Simulation summary

compound	symmetry	system	theory	remark	result
tetragonal Rh₅Cd	#123	-1.2% uniaxial strain parallel to [110]	HSEsol	-	N(E) within ~0.2 eV of E_F 0.857 states/eV per atom; strain-induced change in total energy 1.627 meV per atom; stress along the uniaxial loading direction (positive for tension) -3.119 GPa
monoclinic Sn₅STe₄	#12	-	SevenNet-l3i5 (machine-learned potential)	-	cell volume per atom 31.0 Å^3/atom
rhombohedral KLaCs₂I₆	#146	fixed KLaTl₂I₆ cell	HSE06	-	calculated min. direct gap 4.633 eV
BiInS3	P21/m	(100) surface, ending in S over InS	r2SCAN+rVV10	-	surface formation energy 0.36 J/m²
orthorhombic BeSnN₂	#33	-	r²SCAN	-	stiffness matrix element C11 306 GPa; stiffness matrix element C12 106 GPa; stiffness matrix element C13 91.2 GPa; stiffness matrix element C22 312 GPa; stiffness matrix element C23 83.5 GPa; stiffness matrix element C33 344 GPa
tetragonal MnRh₂Ga₃	#123	-	r²SCAN	-	electric field gradient V_zz at Mn 3.37 ×10²¹ V/m²; EFG asymmetry parameter η at the Mn site 0.00; modulus of the manganese nuclear quadrupole coupling e²Qq/h 26.9 MHz; highest pure quadrupole resonance frequency of manganese 8.07 MHz; electric field gradient V_zz at Rh 3.19 ×10²¹ V/m²; EFG asymmetry parameter η at the Rh site 0.00
orthorhombic V₂CoPt₃	#65	-	r²SCAN	-	calculated electronic band gap E_g with SOC included 0.00 eV
monoclinic TlMn₂O₄	#15	-	r2SCAN+U	-	calculated electronic band gap E_g with SOC included 0.00 eV
rhombohedral La₆TaO₁₂	#148	-	r²SCAN	In frozen waves, with the same functional and other k-points, the mode nearest to the one at 70 cm⁻¹ lies at 86, so that frequency is doubtful	relative change in cell parameter a (%) for a relative volume change of 1% 0.33; axial strain ε_c (%) at a volume strain of 1% 0.33
cubic Sr₆HfO₈	#225	-	LDA	-	cell volume per atom 16.5 Å^3/atom
tetragonal Sc₄Mg₃Pt	#123	-	r²SCAN	-	scandium 3d density of states at the Fermi energy per eV per scandium atom 0.88; platinum 5d density of states at the Fermi energy per eV per platinum atom 0.18
Co2Si3	P-3m1	(10-10) surface, no spin	r²SCAN	-	WF 4.93 eV